First-principles data

Calculations on tetragonal SnAu₂MgBa in I4̄m2, no. 119 with DFT (r2SCAN) yield a cell volume (Z = 2) of 255.7 Å³.
Calculations on triclinic Al₅CuTe₄S₄ in P1, no. 1 with r2SCAN+rVV10 yield a cell volume (14 atoms) of 351.4 Å³.
Calculations on TiPd in Cmcm with DFT (r2SCAN) yield a cell volume (8 atoms) of 126.2 Å³.
With optB88-vdW, we obtain for rhombohedral Ge₂SeTe in R3̄m, no. 166 a cell volume (hexagonal axes) of 623.2 Å³ and a number of formula units Z of 6.